Calculated properties

Task: estimate the SG4 result for In2AlGaP2Sb2 (space group Pm).
Answer: E_f -0.10 eV/atom